DFT results

- AlGaTe<sub>3</sub> (space group Pmm2, orthorhombic): r²SCAN conventional cell volume 325.5 Å³, number of atoms in the cell 10
- Sr2ZrTiO6 (space group P4/mbm): MACE-MPA-0 (machine-learned potential) volume of the unit cell (20 atoms) 265.6 Å³